Computed values

LaDy$_3$S$_6$ in P2$_1$/m by DFT-r2SCAN → volume of the conventional unit cell 480.0 Å³, number of atoms in the cell 20
Li$_{12}$SrHg in Fm$\bar{3}$c by DFT-r2SCAN → volume of the conventional unit cell 2569 Å³, number of atoms in the cell 112
ErAu$_2$ in I4/mmm by r2SCAN+D4 → volume of the conventional unit cell 120.1 Å³, number of atoms in the cell 6, volume per atom 20.01 Å³
YScCu$_2$O$_2$Se$_2$ in P4mm by MACE-MPA-0 (machine-learned potential) → volume of the conventional unit cell 131.3 Å³, number of atoms in the cell 8